Calculated properties

* D022 NbAl₃ in I4/mmm, tetragonal: LDA unit cell volume (Z = 2) 122.5 Å³
* thorium cadmium nitride Th₃CdN in Pm3̄m, cubic: r2SCAN unit cell volume (5 atoms) 125.4 Å³